Calculated properties

According to HSE06+SOC, p-type conduction in barium metaniobate (Pmma) has a Seebeck coefficient S at T = 900 K and doping concentration 1e+18 cm⁻³ of 825 uV/K, a Seebeck coefficient S at T = 900 K and doping concentration 1e+19 cm⁻³ of 627 uV/K, a Seebeck coefficient S at T = 900 K and doping concentration 1e+20 cm⁻³ of 428 uV/K and a Seebeck coefficient S at T = 900 K and doping concentration 1e+21 cm⁻³ of 229 uV/K.

According to r²SCAN+rVV10, Sr$_3$Th$_2$ZrAs$_6$ (C2/m) has a computed energy gap of 0.26 eV.

According to r²SCAN+rVV10, Rb3U2TiS6 (C2/m) has a Fermi-level density of states g(E$_F$) in the presence of SOC of 0.30 per eV per atom.

At the WC level, Pt substituting for Ag in Ag2CO3 (P21/m) (1 in 12) (remark: doubtful: it includes the strain energy of another functional's geometry) shows a substitution energy of 1.28 eV.

At the DFT-PBEsol level, the (110) Ba$_4$TiTa$_3$O$_{12}$ surface (P4/mmm) shows a surface energy of 1.38 J/m².

According to DFT-r2SCAN, α-PbO2-type zinc fluoride has a linear strain along a (%) per 1% increase in volume of 0.38, a relative change in lattice constant b (%) for a volume expansion of 1% of 0.35 and a percent expansion of the c axis for 1% volume expansion of 0.27.

At the DFT-r2SCAN level, Cr 2p core-level photoemission in BaPdCr$_2$O$_8$ (P-3) (reference: chromium, in space group 229) shows a binding energy relative to the valence band maximum of 576.87 eV, a core-level ΔE$_b$ of 2.61 eV, an initial-state core-level shift of 1.56 eV and a relaxation contribution to the binding energy shift of 1.06 eV.

According to DFT-r2SCAN, SrMgIn (Pnma) has a volume-specific absorption cross-section σ$_{abs}$/V of a small sphere in H₂O (400–700 nm) of 20 μm²/μm³ and a volume-specific absorption cross-section σ$_{abs}$/V of a small sphere in H₂O (700–1350 nm) of 5.5 μm²/μm³.

At the r²SCAN+rVV10 level, VSe$_2$Br$_2$ (P-1) shows an E$_{hull}$ of 68 meV/atom, a cohesive energy E$_c$ of 3.39 eV per atom and a density ρ of 4.87 g/cm³.

According to rVV10, Nb$_2$SnS$_2$Se$_4$ (P3m1) has a density of states within about 0.2 eV of the Fermi energy of 0.538 states/eV per atom, a Voigt–Reuss–Hill shear modulus of 24.60 GPa, a VRH Young's modulus of 61.65 GPa, an elastic constant C$_{11}$ of 120.9 GPa, an elastic constant C$_{12}$ of 30.71 GPa and an elastic constant C$_{13}$ of 16.56 GPa.

At the DFT-HSE06 level, barium bismuthate (Pm-3m) (at p = 2 GPa) shows a density of states within about 0.2 eV of the Fermi energy of 0.120 states/eV per atom.

At the MS-PBEl level, Cu$_2$HgGeS$_2$Te$_2$ (Fmm2) shows a density of states within about 0.2 eV of the Fermi energy of 0.092 states/eV per atom.

According to DFT-PBEsol, Ti$_3$WAl$_4$ (C2/m) has a Debye characteristic temperature from elastic data of 444.6 K.

According to DFT-r2SCAN, Am2PN4 (Pnma) has a mean Bader charge on americium atoms of 1.94 e, a mean Bader charge on phosphorus atoms of 3.57 e and a mean Bader charge on nitrogen atoms of -1.86 e.

At the DFT-r2SCAN level, Zn$_2$ScSbO$_6$ (R3) (remark: without LO-TO splitting) shows an ω$_{max}$(Γ) of 720 1/cm.

According to r²SCAN+rVV10, barium tritelluride (Pmm2) has an occupation n_5p per Ba atom of 6.0, an occupied Ba 5p band center relative to the Fermi level of -13.84 eV, an occupation n_5s per Te atom of 1.9, an occupied Te 5s band center relative to the Fermi level of -11.08 eV, an occupation n_5p per Te atom of 4.5 and an occupied Te 5p band center relative to the Fermi level of -2.63 eV.

At the DFT-r2SCAN level, Ti$_5$FeRh$_6$ (Immm) shows a magnetic moment per atom of 0.14 μ_B/atom.

At the r²SCAN+rVV10 level, Cs$_2$N$_2$Br (C2/m) shows an electron effective mass m$_e$* at 3° from a of 1.6 mₑ, a conduction-band effective mass along b of 4.3 mₑ and an effective electron mass at 3° to the ab-plane normal of 7.3 mₑ.

At the GFN1-xTB (tight binding) level, Ga$_4$AlAs$_5$ (Imm2) shows a lowest q = 0 optical phonon frequency ν$_{opt}$ (minus sign if imaginary) of 51.38 1/cm.

Experiment gives unstrained CsPbBr3 (orthorhombic, Pnma) a density of 4.87 g/cm³ (300 K). At the DFT-r2SCAN level, cesium lead bromide (Cmcm) ((010) in-plane biaxial strain of +3.6%) shows a lattice parameter a of 4.673 Å, a lattice constant b of 13.98 Å, a unit-cell parameter c of 12.03 Å, a density ρ of 4.902 g/cm³, a ⟨d$_{NN}$⟩ of 3.199 Å and a minimum first-shell distance around Br of 3.072 Å.

According to DFT-r2SCAN, MnNiGe (F-43m) has a bulk elastic modulus of 119 GPa.

At the DFT-r2SCAN level, TaNbMnRu (P4mm) shows a R(450 nm) of 59 %, a R(550 nm) of 55 %, a R(633 nm) of 54 % and a R(650 nm) of 54 %.

According to DFT-r2SCAN, silver on the palladium site (site 2 of 4) in Co$_3$Pd$_2$ (P3m1) (8.33% Ag-doped) has a density of states within about 0.4 eV of the Fermi energy of 0.792 states/eV per atom, a spin polarization near the Fermi level of -65.24 %, a M$_{tot}$ per cell of 37.52 μB and a maximum local spin moment of 2.119 μB.

At the DFT-r2SCAN level, YNiC$_2$ (Amm2) shows a second-order elastic constant C$_{44}$ of 140 GPa, a second-order elastic constant C$_{55}$ of 93.0 GPa and a second-order elastic constant C$_{66}$ of 85.2 GPa.

According to HSE06+BSE, ZnSnCl$_6$ (R-3) has an E$_b$^exc of the direct-exciton ground state of 0.549 eV and an E$_X$ (lowest bright state) of 2.603 eV.

At the DFT-r2SCAN level, Nb$_3$B$_4$ (Immm) shows a plasma frequency along the a axis of 6.3 eV, a ħω_p,b of 5.7 eV and a plasma frequency ω$_p$ along c of 5.5 eV.

At the DFT-r2SCAN level, Hf$_4$In$_3$ (P6/mmm) shows an interband ε$_2$ averaged over 800–2500 nm of 38.

At the DFT-r2SCAN level, SrPt$_5$Sb$_2$ (Immm) shows an absorptive part of the interband relative permittivity at 0.5 eV of 70, an absorptive part of the interband relative permittivity at 0.75 eV of 46, an absorptive part of the interband relative permittivity at 1 eV of 33, an absorptive part of the interband relative permittivity at 1.25 eV of 28, an absorptive part of the interband relative permittivity at 1.5 eV of 22 and an absorptive part of the interband relative permittivity at 2 eV of 16.

Experiment gives Pd5Al3 (Pbam) a density of 9.073 g/cm³ (X-ray). According to DFT-r2SCAN, Pd$_5$Al$_3$ (Pbam) has a density ρ of 8.91 g/cm³, an energy above the convex hull of competing phases of 0 meV/atom, a cohesive energy E$_c$ of 4.76 eV per atom and a DOS at the Fermi level of 0.35 per eV per atom.

At the r²SCAN+rVV10 level, Ba$_2$NiPdSb$_2$ (P-6m2) shows a computed energy gap of 0.00 eV.

According to r²SCAN+rVV10, C$_{12}$H$_{22}$F$_3$OP (Cc) has an n-type DOS effective mass of 11 mₑ, an effective density of states in the conduction band at 300 K of 9.7e+20 cm⁻³, an energy of the next conduction band above the lowest one of 0.00 eV, a valence-band hole effective mass of 19 mₑ, a valence band DOS mass of 14 mₑ and a valence band effective density of states N$_v$ at 300 K of 1.3e+21 cm⁻³.

At the r²SCAN+rVV10 with HSE06 band edges level, Fd-3m LiGa(111) on I222 Ag2BaSnSe4(100) (remark: this method failed a lab check: a barrier's change between two metals on one substrate) shows an n-SBH of 0.656 eV and a p-SBH of 0.217 eV.